DFT results

| Crystal | System | Functional | Remark | Heat of solution at saturation [eV] | Change of volume [Å³ per solute atom] |
|---|---|---|---|---|---|
| CuAu-I-type platinum manganese | dilute-limit Mg incorporation | r2SCAN meta-GGA | it replaces Mn | 0.16 | 1.5 |
| chromium aluminum carbide MAX phase | dilute-limit Hf incorporation | r2SCAN meta-GGA | it replaces Cr | 1.89 | 8.9 |